DFT results

We ran r2SCAN on monoclinic Na₂IrO₄ (#13) and found that its magnetic moment is 0.00 μB/formula unit. When monoclinic KLiP₂O₆ (#5) is calculated with r2SCAN, the magnetic moment per formula unit is 0.00 μB. When orthorhombic dicalcium ferrite (#46) is calculated with r2SCAN, the magnetic moment is 0.00 μB/formula unit. When tetragonal MnCu₂Ga₃ (#123) is calculated with HSE06 (remark: another spin order may be lower), the magnetic moment is 3.47 μB per formula unit. We ran HSE06 on tetragonal AuFe₂Zn (#123) (remark: another spin order may be lower) and found that its magnetic moment is 6.18 μB/formula unit. We ran r2SCAN on Sc8InSe3S9 (P-3m1) and found that its total magnetic moment is 0.00 μB/formula unit. We ran PBEsol on tetragonal MnFePt₂ (#119) and found that its net moment is 0.49 μB/formula unit. We ran r2SCAN on BaPdSc2O6 (Cmcm) and found that its net magnetic moment is 0.00 μB per formula unit. We ran r2SCAN on orthorhombic Mg₃B₂N₄ (#72) and found that its magnetic moment per formula unit is 0.00 μB. We ran r2SCAN on monoclinic AuInO₂ (#12) and found that its net magnetic moment is 0.00 μB/formula unit. We ran r2SCAN on tetragonal USn₃ (#123) and found that its net moment per formula unit is 0.00 μB. We ran r2SCAN+U on spinel MnRh₂O₄ and found that its total magnetic moment is 0.00 μB per formula unit. When ScNbF7 (Fmmm) is calculated with r2SCAN+rVV10, the total spin moment is 0.00 μB/formula unit. We ran LDA on Mn2ZnAl (P4/mmm) (remark: other calculations of this phase find no net moment) and found that its total magnetic moment is 5.12 μB/formula unit. When hexagonal SmMn₆Ge₆ (#191) is calculated with r2SCAN (remark: 4f moments left out), the magnetic moment is 0.00 μB/formula unit. We ran r2SCAN on ScZrB2 (R3m) and found that its magnetic moment is 0.00 μB per formula unit. We ran WC on tetragonal CoNi₂Ga (#123) and found that its total spin moment per formula unit is 1.86 μB. When CaNiAu5As3 (P21/c) is calculated with r2SCAN, the net magnetic moment is 0.00 μB/formula unit. We ran HSE06+D3 on monoclinic GaClF₂ (#12) and found that its net moment is 0.00 μB/formula unit. We ran r2SCAN+U+rVV10 on TiVO4(OH) (P21/c) and found that its net magnetic moment is 0.00 μB per formula unit. When LiNbO3-type zinc metatitanate is calculated with r2SCANh, the magnetic moment is 0.00 μB per formula unit. When tetragonal LaBiSe (#129) is calculated with r2SCAN, the total spin moment is 0.00 μB per formula unit. We ran r2SCAN on trigonal KIrSeS (#156) and found that its magnetic moment is 0.00 μB per formula unit. When orthorhombic dibismuth triselenide is calculated with r2SCAN+D4, the net magnetic moment is 0.00 μB per formula unit. When orthorhombic indium monochloride (#63) is calculated with r2SCAN, the magnetic moment is 0.00 μB/formula unit. When monoclinic InVTe₃ (#12) is calculated with r2SCAN+rVV10, the magnetic moment is 0.00 μB/formula unit. We ran PBE on Cs3OCl (Pnma) and found that its total magnetic moment is 0.00 μB per formula unit. When Mn3AgO4 (R-3c) is calculated with r2SCAN, the net magnetic moment is 0.00 μB/formula unit. We ran SCAN on Sr2CuSbO6 (Fm-3m) (remark: other calculations of this phase find no net moment) and found that its magnetic moment per formula unit is 1.98 μB. When trigonal TiCrN₂ (#156) is calculated with PBE (remark: another spin order may be lower), the magnetic moment is 2.21 μB/formula unit. We ran r2SCAN on monoclinic Ba₈CdGe₃ (#6) and found that its magnetic moment is 0.00 μB per formula unit. We ran LAK on KNaLiP (P21/m) and found that its total spin moment is 0.00 μB/formula unit.